First-principles data

formula & symmetry & theory & result \\
\hline
cubic Pt7Mg4Ge6 & Im-3m, cubic & DFT (r2SCAN) & mean net atomic charge of Mg from Bader analysis 1.66 e; mean net atomic charge of Pt from Bader analysis -1.11 e; mean net atomic charge of Ge from Bader analysis 0.19 e \\
C4H6CdO6 & P-1 & r²SCAN+rVV10 & mean net atomic charge of Cd from Bader analysis 1.42 e; mean net atomic charge of H from Bader analysis 0.46 e; mean net atomic charge of C from Bader analysis 0.83 e; mean net atomic charge of O from Bader analysis -1.25 e \\
tetragonal InFeRh2 & P4/mmm, tetragonal & DFT (r2SCAN) & mean net atomic charge of Rh from Bader analysis -0.69 e; mean net atomic charge of Fe from Bader analysis 0.70 e; mean net atomic charge of In from Bader analysis 0.69 e \\
TaMoMn4 & F-43m & DFT (r2SCAN) & mean net atomic charge of Ta from Bader analysis 0.75 e; mean net atomic charge of Mo from Bader analysis -0.07 e; mean net atomic charge of Mn from Bader analysis -0.17 e \\